{"formula": "ScWN3", "sg": "R3c", "xc": "a fit to the RPA's screening (on r2SCAN's bands)", "screening parameter [Å⁻¹]": 1.45}